{"formula": "NiZn2", "sg": "Cmcm", "xc": "r²SCAN, harmonic, at constant volume", "harmonic heat capacity at 298 K by r2SCAN [J/(mol K)]": 70.8}
{"formula": "tetragonal ZnH2", "sg": "I-42d", "xc": "r²SCAN, harmonic, at constant volume", "harmonic heat capacity at 298 K by r2SCAN [J/(mol K)]": 38.1}
{"formula": "orthorhombic Cu2HgSiTe2Se2", "sg": "Fmm2", "case": "element: Hg", "xc": "r²SCAN, harmonic, at constant volume", "harmonic heat capacity at 298 K by r2SCAN [J/(mol K)]": 188.8}
{"formula": "hexagonal Sr3GaN3", "sg": "P6_3/m", "xc": "r²SCAN, harmonic, at constant volume", "harmonic heat capacity at 298 K by r2SCAN [J/(mol K)]": 149.8}
{"formula": "rhombohedral MnNi4Ga3", "sg": "R-3m", "xc": "r²SCAN, harmonic, at constant volume", "harmonic heat capacity at 298 K by r2SCAN [J/(mol K)]": 188.0}
{"formula": "Hf3Se2", "sg": "I4/mmm", "xc": "r²SCAN+rVV10, harmonic, at constant volume", "harmonic heat capacity at 298 K by r2SCAN [J/(mol K)]": 119.5}
{"formula": "tetragonal TbCrSi", "sg": "P4/nmm", "xc": "r²SCAN, harmonic, at constant volume", "harmonic heat capacity at 298 K by r2SCAN [J/(mol K)]": 69.3}
{"formula": "orthorhombic LaNi2Al3", "sg": "Cmcm", "case": "element: Ni", "xc": "r²SCAN, harmonic, at constant volume", "harmonic heat capacity at 298 K by r2SCAN [J/(mol K)]": 133.8}
{"formula": "cubic PtZnSi", "sg": "F-43m", "xc": "r²SCAN, harmonic, at constant volume", "harmonic heat capacity at 298 K by r2SCAN [J/(mol K)]": 70.2}
{"formula": "orthorhombic K2PdO2", "sg": "Immm", "xc": "r²SCAN, harmonic, at constant volume", "harmonic heat capacity at 298 K by r2SCAN [J/(mol K)]": 108.5}
{"formula": "tetragonal SrO2", "sg": "I4/mmm", "xc": "r²SCAN, harmonic, at constant volume", "harmonic heat capacity at 298 K by r2SCAN [J/(mol K)]": 63.9, "measured": "heat capacity = 69 J/(mol K) (298 K)"}
{"formula": "L12 ScIn3", "xc": "r²SCAN, harmonic, at constant volume", "harmonic heat capacity at 298 K by r2SCAN [J/(mol K)]": 97.2}
{"formula": "rhombohedral Al2Cr3O12", "sg": "R-3", "xc": "r²SCAN, harmonic, at constant volume", "harmonic heat capacity at 298 K by r2SCAN [J/(mol K)]": 289}
{"formula": "MgHg2CdSe4", "sg": "I-42m", "xc": "r²SCAN+rVV10, harmonic, at constant volume", "harmonic heat capacity at 298 K by r2SCAN [J/(mol K)]": 191.2}
{"formula": "orthorhombic Er2PtAu", "sg": "Pmc2_1", "xc": "r²SCAN, harmonic, at constant volume", "harmonic heat capacity at 298 K by r2SCAN [J/(mol K)]": 98.0}
{"formula": "tetragonal MgBeSn2P4", "sg": "I-4", "xc": "r²SCAN, harmonic, at constant volume", "harmonic heat capacity at 298 K by r2SCAN [J/(mol K)]": 170.4}
{"formula": "cubic Tb4PdGa12", "sg": "Im-3m", "xc": "r²SCAN, harmonic, at constant volume", "harmonic heat capacity at 298 K by r2SCAN [J/(mol K)]": 408}
{"formula": "orthorhombic SrTeO4", "sg": "Pbcn", "xc": "r²SCAN, harmonic, at constant volume", "harmonic heat capacity at 298 K by r2SCAN [J/(mol K)]": 112.8}
{"formula": "ScAlTiO5", "sg": "Pnma", "xc": "r²SCAN, harmonic, at constant volume", "harmonic heat capacity at 298 K by r2SCAN [J/(mol K)]": 142.4}
{"formula": "monoclinic Sc2Ti2O7", "sg": "C2/m", "xc": "r²SCAN, harmonic, at constant volume", "harmonic heat capacity at 298 K by r2SCAN [J/(mol K)]": 204}
{"formula": "Pb31SnSe32", "sg": "Pm-3m", "xc": "r²SCAN+rVV10, harmonic, at constant volume", "harmonic heat capacity at 298 K by r2SCAN [J/(mol K)]": 1574}
{"formula": "ZnGa2S4", "sg": "Fd-3m", "xc": "r²SCAN, harmonic, at constant volume", "harmonic heat capacity at 298 K by r2SCAN [J/(mol K)]": 157.5, "measured": "ZnGa2S4 (phase not stated): heat capacity = 164.6 J/(mol K) (300 K, smoothed values)"}
{"formula": "orthorhombic TiGe", "sg": "Pnma", "xc": "r²SCAN, harmonic, at constant volume", "harmonic heat capacity at 298 K by r2SCAN [J/(mol K)]": 45.4}
{"formula": "hexagonal AlB3C3", "sg": "P6_322", "xc": "r²SCAN, harmonic, at constant volume", "harmonic heat capacity at 298 K by r2SCAN [J/(mol K)]": 83.3}